Compound; Space group; Theory; Lowest optical phonon frequency at Γ (imaginary shown as negative) [cm^-1]
BaLuB2O6; R-3; DFT (r2SCAN); 47.13